Q: What does r2SCAN+rVV10 give for scheelite-type thorium orthogermanate?
A: The volume of the unit cell (Z = 4) is 304.1 Å³.

Q: What does DFT (r2SCAN) give for NiPdGe2 [Pmn21]?
A: The volume of the unit cell is 118.4 Å³, the number of formula units Z is 2 and the volume per atom is 14.80 Å³.

Q: What does DFT (r2SCAN) give for cubic OTi3Zr [Pm-3m, cubic]?
A: The volume of the unit cell is 76.46 Å³, the number of atoms in the cell is 5 and the volume per atom is 15.29 Å³.

Task: estimate the DFT-PBEsol result for orthorhombic O4Sc3 [Cmcm, orthorhombic].
Answer: volume of the unit cell (28 atoms) 304.6 Å³ and volume per atom 10.88 Å³

Task: estimate the hybrid DFT (HSE06) result for LiYbTe2 [Imma].
Answer: volume of the unit cell 875.4 Å³, number of formula units Z 8 and volume per atom 27.36 Å³

Q: What does DFT-PBEsol give for Fr2Cd2BrCl5 [Amm2]?
A: The volume of the unit cell (20 atoms) is 622.3 Å³.

Task: estimate the DFT (r2SCAN) result for 3C-aluminium nitride.
Answer: volume of the unit cell 83.29 Å³ and number of atoms in the cell 8

Task: estimate the DFT (LDA) result for trigonal Ga2NP [P3m1, trigonal].
Answer: volume of the unit cell 120.6 Å³, number of formula units Z 2 and volume per atom 15.08 Å³

Task: estimate the PET-OMat-S (machine-learned potential) result for Nb2Ru5Al [Pmmm].
Answer: volume of the unit cell (8 atoms) 119.7 Å³ and volume per atom 14.96 Å³

Q: What does DFT (r2SCAN) give for orthorhombic Nb3Ru6Ta [Amm2, orthorhombic]?
A: The volume of the unit cell is 313.1 Å³, the number of formula units Z is 2 and the volume per atom is 15.65 Å³.

Q: What does hybrid DFT (HSE06) give for In2Ga3Sb5 [R3m]?
A: The volume of the unit cell (hexagonal axes) is 941.3 Å³ and the number of formula units Z is 3.

Q: What does PET-OMat-S (machine-learned potential) give for tetragonal CoRuScZr [P4mm, tetragonal]?
A: The volume of the unit cell is 65.82 Å³ and the number of atoms in the cell is 4.

Task: estimate the DFT (r2SCAN) result for triclinic La3Na4O24SrTa2V6 [P1, triclinic].
Answer: volume of the unit cell 456.8 Å³ and number of atoms in the cell 40

Task: estimate the DFT-PBEsol result for monoclinic Fe4Ge6Ti3 [P2_1/m, monoclinic].
Answer: volume of the unit cell 367.6 Å³ and number of atoms in the cell 26

Task: estimate the DFT (r2SCAN) result for monoclinic B2KO6Sb [Cc, monoclinic].
Answer: volume of the unit cell (Z = 4) 492.8 Å³ and volume per atom 12.32 Å³

Task: estimate the hybrid DFT (HSE06) result for cubic MgO27Zn26 [F-43m, cubic].
Answer: volume of the unit cell (Z = 4) 2575 Å³

Q: What does PET-OMat-S+D3(BJ) (machine-learned potential) give for Cd2SeTe [R3m]?
A: The volume of the unit cell (hexagonal axes) is 379.7 Å³ and the number of atoms in the cell is 12.

Task: estimate the DFT-PBE result for YFe2NiGa6 [Pmmn].
Answer: volume of the unit cell (20 atoms) 320.4 Å³

Q: What does DFT (r2SCAN) give for rhombohedral AlAu [R-3m, rhombohedral]?
A: The volume of the unit cell (hexagonal axes) is 100.7 Å³, the number of formula units Z is 3 and the volume per atom is 16.79 Å³.

Q: What does DFT (r2SCAN) give for monoclinic Ag5Al2 [C2/c, monoclinic]?
A: The volume of the unit cell is 464.7 Å³, the number of formula units Z is 4 and the volume per atom is 16.60 Å³.

Task: estimate the DFT (LDA) result for trigonal caesium antimony bromide [P-3m1, trigonal].
Answer: volume of the unit cell (14 atoms) 475.2 Å³

Q: What does MACE-MPA-0 (machine-learned potential) give for orthorhombic CoNiSi4 [Pmmn, orthorhombic]?
A: The volume of the unit cell is 157.8 Å³ and the number of atoms in the cell is 12.

Task: estimate the optB88-vdW result for monoclinic Mo2O12TeW [Cm, monoclinic].
Answer: volume of the unit cell (Z = 2) 462.3 Å³

Q: What does DFT (r2SCAN) give for MoCoSi4 [R-3m]?
A: The volume of the unit cell (hexagonal axes, 36 atoms) is 506.3 Å³.